DFT results

## AgAl3 [Pmmn]
PET-OMAD-S (machine-learned potential) results
unit cell volume: 129.3 Å³
number of formula units Z: 2

## Hf2SnS4Se2 [P-3m1, no. 164]
SCAN+rVV10 results
volume of the conventional unit cell: 212.6 Å³
number of formula units Z: 1
volume per atom: 23.62 Å³